Simulation summary

formula  space group  theory  remark  result
Ba2NbO6Sn  P4/mmm  MACE-MPA-0 (machine-learned potential)  -  unit-cell volume 147.7 Å³; number of atoms in the cell 10
AlGaMgTe4  C2  MACE-MPA-0+D3(BJ) (machine-learned potential)  -  unit-cell volume (14 atoms) 445.6 Å³; volume per atom 31.83 Å³
SSe9Zr5  P3m1  rVV10  -  unit-cell volume (15 atoms) 386.2 Å³; volume per atom 25.74 Å³
CoFe3Ni12  P4/mmm  PET-OMat-S (machine-learned potential)  -  unit-cell volume 175.3 Å³; number of formula units Z 1
NbSi2Zr  Pmc21  PBEsol  -  unit-cell volume 129.1 Å³; number of formula units Z 2
HfN2V2W  P4mm  r²SCAN  -  unit-cell volume (6 atoms) 70.20 Å³
chalcocyanite (copper sulfate)  -  r²SCAN  -  unit-cell volume (24 atoms) 272.6 Å³
Ta2TiNi6Al3  Immm  HSE06  -  unit-cell volume 309.2 Å³; number of formula units Z 2; volume per atom 12.88 Å³
Si3As2S3  P21/c  r²SCAN+rVV10  -  unit-cell volume (64 atoms) 1439 Å³
AgAuSn2  P21/m  r²SCAN  doubtful: it relaxed to a cell whose proportions differ from the given one's by over 8%  unit-cell volume 177.9 Å³; number of formula units Z 2; volume per atom 22.24 Å³
AcRhTe  F-43m  r²SCAN  -  unit-cell volume (12 atoms) 331.9 Å³
Ag2AlBSe4  I-4  r²SCAN+rVV10  -  unit-cell volume 344.8 Å³; number of formula units Z 2
AlRu2Ta  P4/mmm  PBEsol  -  unit-cell volume 57.50 Å³; number of atoms in the cell 4
CGe13  I-4m2  GFN1-xTB (tight binding)  -  unit-cell volume (Z = 2) 629.8 Å³; volume per atom 22.49 Å³
Cu5Ta  C2/m  PET-OMat-S (machine-learned potential)  -  unit-cell volume (Z = 2) 156.4 Å³
Ca3I3P  I4132  r²SCAN+rVV10  -  unit-cell volume 1844 Å³; number of atoms in the cell 56
B2 LiMg  Pm-3m  MACE-MPA-0 (machine-learned potential)  -  unit-cell volume 40.63 Å³; number of atoms in the cell 2
Pd3Se2  R32  r²SCAN  -  unit-cell volume (hexagonal axes, 15 atoms) 285.5 Å³
AgCo2  I4/mmm  EAM (force field)  -  unit-cell volume 79.97 Å³; number of formula units Z 2; volume per atom 13.33 Å³
BrGe2La2  R-3m  r²SCAN+rVV10  -  unit-cell volume (hexagonal axes) 402.8 Å³; number of atoms in the cell 15; volume per atom 26.85 Å³
Al4SSeSi2  Aem2  HSE06  -  unit-cell volume 720.6 Å³; number of atoms in the cell 32
BiKO6Pb2  I-42m  MACE-MPA-0 (machine-learned potential)  -  unit-cell volume 305.9 Å³; number of atoms in the cell 20
C5H4  I-42m  r²SCAN+rVV10  -  unit-cell volume (Z = 10) 546.3 Å³; volume per atom 6.070 Å³
CaHfO6Y2  R3  r²SCAN  -  unit-cell volume (hexagonal axes) 418.8 Å³; number of formula units Z 3
Ga2Ge2O5  P-3m1  LDA  -  unit-cell volume (9 atoms) 102.0 Å³; volume per atom 11.34 Å³
H4SY2  R-3m  HSE06  -  unit-cell volume (hexagonal axes, 21 atoms) 246.8 Å³
La2MgNa  Pmm2  MS0  -  unit-cell volume (4 atoms) 128.7 Å³; volume per atom 32.17 Å³
C2NbTi  R-3m  SevenNet-0 (machine-learned potential)  -  unit-cell volume (hexagonal axes, Z = 3) 129.9 Å³; volume per atom 10.83 Å³
Cu2HfP2  P-3m1  SevenNet-l3i5 (machine-learned potential)  -  unit-cell volume 76.88 Å³; number of formula units Z 1; volume per atom 15.38 Å³
C9H16B10N2  P-1  r²SCAN+rVV10  -  unit-cell volume (74 atoms) 657.1 Å³; volume per atom 8.880 Å³
In2Al3N2As3  R3m  PBEsol  -  unit-cell volume (hexagonal axes, 30 atoms) 582.2 Å³
O10Pb3Sr4  I4/mmm  r²SCAN  -  unit-cell volume 531.5 Å³; number of formula units Z 2